{"formula": "ErNi2B2C (staggered ordered moment, for Er, in the basal plane)", "source": "experimental", "ordered moment [μB]": 7.2}
{"formula": "TbOs2Si2 (for Tb)", "source": "experimental", "ordered moment [μB]": 8.85}
{"formula": "CeInAg2 (Fm-3m, L21 type (Heusler), for Ce, 2.2 K)", "source": "experimental", "ordered moment [μB]": 0.97}
{"formula": "Mn (I-43m, α (A12), 2a site, for Mn)", "source": "experimental", "ordered moment [μB]": 2.8}
{"formula": "Mn2SiO4 (Pnma, tephroite, M1 site, antiferromagnetic component, in applied magnetic field, for Mn, 20 K)", "source": "experimental", "ordered moment [μB]": 2.56}
{"formula": "LaMnO3.025 (polycrystal, orthorhombic perovskite, antiferromagnetic component only, canted structure; cation-deficient, for Mn, 1.5 K)", "source": "experimental", "ordered moment [μB]": 2.52}
{"formula": "Yb2Cu2O5 (for Yb)", "source": "experimental", "ordered moment [μB]": 1.15}
{"formula": "YBa2Cu3O6.15 (very low temperature, for Cu)", "source": "experimental", "ordered moment [μB]": 0.48}